LaAs2O4I [P4/mmm] / PBEsol / density of states N(E) averaged over approximately E$_{F}$ ± 0.2 eV 0.055 states/eV per atom
Ag$_{3}$Cu$_{2}$Mg$_{3}$ [P-62m] / HSE06 / density of states N(E) averaged over approximately E$_{F}$ ± 0.2 eV 0.282 states/eV per atom
NiCu5Sn2 [Pmm2] / LDA / density of states N(E) averaged over approximately E$_{F}$ ± 0.2 eV 0.345 states/eV per atom
In2Ga3N4Sb [R3m] / mBEEF / density of states N(E) averaged over approximately E$_{F}$ ± 0.2 eV 0.110 states/eV per atom
CuV [P4/mmm] / SCAN / density of states N(E) averaged over approximately E$_{F}$ ± 0.2 eV 1.116 states/eV per atom / average band velocity magnitude at E$_{F}$ 3.832 10⁵ m/s
TiRu$_{4}$W$_{3}$ [I4/mmm] / r²SCAN / density of states N(E) averaged over approximately E$_{F}$ ± 0.2 eV 0.572 states/eV per atom / Voigt–Reuss–Hill shear modulus 105.8 GPa / Hill-averaged Young's modulus 283.0 GPa / elastic stiffness coefficient c$_{11}$ 394.7 GPa / elastic stiffness coefficient c$_{12}$ 228.8 GPa / elastic stiffness coefficient c$_{13}$ 237.0 GPa
Sc2S [I4/mmm] / r2SCAN+SOC / density of states N(E) averaged over approximately E$_{F}$ ± 0.2 eV 0.685 states/eV per atom
In$_{2}$CuCa [Cmcm], external pressure of 2 GPa / HSE06 / density of states N(E) averaged over approximately E$_{F}$ ± 0.2 eV 0.260 states/eV per atom
V2FeCo [P4/mmm], on the lattice of Ti2FeCo / LDA / density of states N(E) averaged over approximately E$_{F}$ ± 0.2 eV 1.473 states/eV per atom / average band velocity magnitude at E$_{F}$ 1.908 10⁵ m/s / DOS spin polarization near E$_{F}$ 49.31 % / maximum local spin moment 1.224 μ_B
Al$_{4}$FeMn$_{3}$ [P4/mmm], biaxial ε$_{∥}$ = -1.5%, (110) plane / PBEsol+SOC / density of states N(E) averaged over approximately E$_{F}$ ± 0.2 eV 0.743 states/eV per atom / maximum local spin moment 1.982 μ_B / maximum magnitude of the site-projected orbital moment 0.051 μ_B
Ag$_{5}$Sr [F-43m], external pressure of 1 GPa / r²SCAN (remark: doubtful) / density of states N(E) averaged over approximately E$_{F}$ ± 0.2 eV 0.469 states/eV per atom
Ag3AuSn2 [P-3m1] / HSE06 / density of states N(E) averaged over approximately E$_{F}$ ± 0.2 eV 0.274 states/eV per atom
PdRh$_{4}$Mg$_{5}$ [P4/mmm], (110)-oriented surface, 8.8 Å slab / r²SCAN (remark: doubtful) / density of states N(E) averaged over approximately E$_{F}$ ± 0.2 eV 0.503 states/eV per atom
Pd$_{5}$PtAs [P4/mmm] / SCAN / density of states N(E) averaged over approximately E$_{F}$ ± 0.2 eV 0.596 states/eV per atom
Pd$_{8}$SbP$_{2}$ [C2/m], (100)-oriented surface, 10.6 Å slab / LDA (remark: doubtful) / density of states N(E) averaged over approximately E$_{F}$ ± 0.2 eV 0.401 states/eV per atom
AuTa$_{4}$C$_{2}$S [P-6m2] / OFR2 / density of states N(E) averaged over approximately E$_{F}$ ± 0.2 eV 0.327 states/eV per atom
Au$_{4}$Pt [I4/m], biaxial ε$_{∥}$ = +0.75%, (100) plane / PBEsol / density of states N(E) averaged over approximately E$_{F}$ ± 0.2 eV 0.328 states/eV per atom / ΔE vs. the undeformed cell 0.689 meV per atom / avg. in-plane stress (+ = tension) 0.829 GPa
SrTl3 [Pm-3m], (111) surface, 16.9 Å film / vdW-DF3-opt1 (remark: doubtful: the cells may differ in a second way, such as a distortion that only some of them made, so their differences needn't come from the stated change) / density of states N(E) averaged over approximately E$_{F}$ ± 0.2 eV 0.669 states/eV per atom
Hf$_{4}$O [Pm-3m] / r2SCAN+rVV10 / density of states N(E) averaged over approximately E$_{F}$ ± 0.2 eV 0.636 states/eV per atom
Ni$_{3}$Pd$_{3}$Co$_{4}$ [P3m1] / HSE06 / density of states N(E) averaged over approximately E$_{F}$ ± 0.2 eV 0.406 states/eV per atom / DOS spin polarization near E$_{F}$ -39.67 % / maximum local spin moment 2.305 μ_B
SnAg$_{2}$In$_{2}$Sb [P4mm] / r²SCAN / density of states N(E) averaged over approximately E$_{F}$ ± 0.2 eV 0.342 states/eV per atom
AlAg [C2/m], (100)-oriented surface, 4.1 Å slab / HSE06 (remark: doubtful) / density of states N(E) averaged over approximately E$_{F}$ ± 0.2 eV 0.370 states/eV per atom
Al$_{5}$PdCo$_{4}$ [P4/mmm], (101)-oriented surface, 5.5 Å slab / r2SCAN+rVV10 / density of states N(E) averaged over approximately E$_{F}$ ± 0.2 eV 0.376 states/eV per atom / DOS spin polarization near E$_{F}$ 2.35 % / maximum local spin moment 1.790 μ_B
IrBaO$_{2}$ [Cmcm], biaxial ε$_{∥}$ = +2%, (010) plane / r2SCAN+SOC / density of states N(E) averaged over approximately E$_{F}$ ± 0.2 eV 0.421 states/eV per atom / ΔE vs. the undeformed cell 7.041 meV per atom / avg. in-plane stress (+ = tension) 3.058 GPa